Al4Te5S [Cm] | HSE | cell volume: 658.5 Å³ | number of formula units Z: 2 | volume per atom: 32.93 Å³
tetragonal PZT 50/50 [P4mm, tetragonal] | GGA-PBE | cell volume: 142.2 Å³ | number of atoms in the cell: 10
Gd2Ge2O7 [P1] | r²SCAN | cell volume: 859.3 Å³ | number of atoms in the cell: 66
tetragonal Sr2OS [P4/nmm, tetragonal] | r²SCAN+rVV10 | cell volume: 186.8 Å³ | number of atoms in the cell: 8 | volume per atom: 23.35 Å³
C54 titanium disilicide | MACE-MPA-0 (a learned potential that was trained on PBE), at its own relaxed structure and not DFT's | cell volume: 335.8 Å³ | number of formula units Z: 8
cubic Li2MgCd [Fm-3m, cubic] | LDA | cell volume: 272.0 Å³ | number of formula units Z: 4 | volume per atom: 17.00 Å³
cubic LaRuZn4 [F-43m, cubic] | HSE | cell volume (24 atoms): 407.9 Å³ | volume per atom: 17.00 Å³
tetragonal Ti5Te2 [I4/mmm, tetragonal] | r²SCAN+D4 | cell volume (Z = 2): 291.2 Å³
monoclinic Mo3CrN4 [C2/m, monoclinic] | GGA-PBEsol | cell volume: 149.7 Å³ | number of formula units Z: 2
Cs2LiGaH4F2 [C2/m] | GGA-PBE | cell volume: 347.6 Å³ | number of formula units Z: 2
monoclinic LiBPO4F [P21, monoclinic] | r²SCAN | cell volume (Z = 2): 173.9 Å³
A15 Nb3Al [Pm-3n] | GGA-PBEsol | cell volume (Z = 2): 135.7 Å³